Computed values

When Sc4N2Te3 in Pnma (-3% uniaxial strain along [100]) is calculated with PBEsol, the E_strain is 5.164 meV per atom and the uniaxial stress σ (positive in tension) is -2.512 GPa.
When beta-TaNO ((010) in-plane biaxial strain of +0.8%) is calculated with PET-OMAD-S+D3(BJ) (machine-learned potential), the E_strain is 1.954 meV per atom and the direction-averaged in-plane stress σ_ip (positive for tension) is 3.840 GPa.
When Al4SiC4 in P63mc (+2% uniaxial strain along [1-100]) is calculated with AM05, the E_strain is 4.316 meV per atom and the uniaxial stress σ (positive in tension) is 6.151 GPa.
When HgBe₄S₅ in I4̄m2, tetragonal (under uniaxial strain of -1% in the [110] direction) is calculated with PET-OMAD-S+D3(BJ) (machine-learned potential), the E_strain is 0.414 meV per atom and the uniaxial stress σ (positive in tension) is -0.858 GPa.
When GaSb₃S₃Te₃ in Pm, monoclinic ([010] axis strained by -1.5%, remaining dimensions unchanged) is calculated with rev-vdW-DF2, the E_strain is 1.771 meV per atom and the uniaxial stress σ (positive in tension) is -1.209 GPa.
We ran MS0 on gamma-silicon nitride in Fd3̄m, cubic (under uniaxial strain of +2.4% in the [001] direction) and found that its E_strain is 6.657 meV per atom and its uniaxial stress σ (positive in tension) is 10.69 GPa.
When lithium orthotantalate (Li₃TaO₄) in C2/m, monoclinic ((001) in-plane biaxial strain of -2%) is calculated with MACE-MPA-0 (machine-learned potential), the E_strain is 5.357 meV per atom and the direction-averaged in-plane stress σ_ip (positive for tension) is -4.626 GPa.
When L10 NiPt in P4/mmm (+2.4% biaxial strain in the (100) plane) is calculated with PET-OMat-S (machine-learned potential), the E_strain is 15.68 meV per atom and the direction-averaged in-plane stress σ_ip (positive for tension) is 7.784 GPa.
We ran MACE-MPA-0 (machine-learned potential) on Sc₅IrIn₄ in P4/mmm, tetragonal (+1% biaxial strain parallel to (001), zero out-of-plane strain) and found that its E_strain is 1.910 meV per atom and its direction-averaged in-plane stress σ_ip (positive for tension) is 1.381 GPa.
When KTlCu₄Nb₂S₈ in Pm, monoclinic (+2% biaxial strain parallel to (100), zero out-of-plane strain) is calculated with PBEsol, the E_strain is 2.265 meV per atom and the direction-averaged in-plane stress σ_ip (positive for tension) is 0.733 GPa.
When FeCo₂Ni in I4̄m2, tetragonal (+1.6% biaxial strain parallel to (001), zero out-of-plane strain) is calculated with MEAM (force field), the E_strain is 7.888 meV per atom and the direction-averaged in-plane stress σ_ip (positive for tension) is 6.703 GPa.
We ran SevenNet-0 (machine-learned potential) on Mg₂CoSn in P6₃/mmc, hexagonal (under uniaxial strain of -2% in the [112̄0] direction) and found that its E_strain is 1.601 meV per atom and its uniaxial stress σ (positive in tension) is -1.402 GPa.
We ran PET-OMAD-S (machine-learned potential) on PbCd₂STe₂ in Imm2, orthorhombic ((001) in-plane biaxial strain of +1.5%) and found that its E_strain is 1.259 meV per atom and its direction-averaged in-plane stress σ_ip (positive for tension) is 0.391 GPa.
When HgZn4S2Se3 in R3m (-0.8% biaxial strain in the (10-10) plane) is calculated with r²SCAN, the E_strain is 1.079 meV per atom and the direction-averaged in-plane stress σ_ip (positive for tension) is -0.915 GPa.
When lithium zinc phosphate (LiZnPO₄) in I4̄, tetragonal ([100] axis strained by +1%, remaining dimensions unchanged) is calculated with r²SCAN, the E_strain is 0.356 meV per atom and the uniaxial stress σ (positive in tension) is 0.970 GPa.
When indium antimonide (InSb) ((001) in-plane biaxial strain of +1%) is calculated with PET-OMAD-S+D3(BJ) (machine-learned potential), the E_strain is 0.969 meV per atom and the direction-averaged in-plane stress σ_ip (positive for tension) is 0.494 GPa.
When Zn₃In₂O₆ in R3m, rhombohedral ((0001) in-plane biaxial strain of +1.5%) is calculated with r²SCAN, the E_strain is 5.129 meV per atom and the direction-averaged in-plane stress σ_ip (positive for tension) is 4.179 GPa.
We ran PBEsol on Sr3Al3Si2SbO14 in P321 (+1.5% biaxial strain in the (0001) plane, other dimensions held) and found that its E_strain is 3.567 meV per atom and its direction-averaged in-plane stress σ_ip (positive for tension) is 3.289 GPa.
When Pd₂Pt₆In in Imm2, orthorhombic (+2.25% biaxial strain parallel to (100), zero out-of-plane strain) is calculated with SevenNet-l3i5 (machine-learned potential), the E_strain is 21.00 meV per atom and the direction-averaged in-plane stress σ_ip (positive for tension) is 8.703 GPa.
We ran PET-MAD-S 1.6 (machine-learned potential) on Cd4HgSSe4 in R3m (+1.6% biaxial strain in the (0001) plane, other dimensions held) and found that its E_strain is 4.961 meV per atom and its direction-averaged in-plane stress σ_ip (positive for tension) is 1.706 GPa.
We ran SCAN on TaRuAs in F4̄3m, cubic (+3% biaxial strain parallel to (111), zero out-of-plane strain) and found that its E_strain is 44.91 meV per atom and its direction-averaged in-plane stress σ_ip (positive for tension) is 13.06 GPa.
When InAlPAs in P3m1, trigonal ([11̄00] axis strained by -4.5%, remaining dimensions unchanged) is calculated with r²SCAN, the E_strain is 20.47 meV per atom and the uniaxial stress σ (positive in tension) is -6.101 GPa.
When CdZnS₂ in R3m, rhombohedral (under uniaxial strain of -0.8% in the [0001] direction) is calculated with r²SCAN, the E_strain is 0.466 meV per atom and the uniaxial stress σ (positive in tension) is -0.738 GPa.
When Ag₂CdSiS₄ in Pmn2₁, orthorhombic (sheared by +1.2% between the [010] and [100] axes) is calculated with r²SCAN, the E_strain is 0.138 meV per atom and the shear stress is 0.166 GPa.